Calculated properties

| Formula | Space group | Theory | Distance to the valence top of the other spin [eV] |
|---|---|---|---|
| GdCm(PO4)2 | I-4m2 | r2SCAN | 0.74 |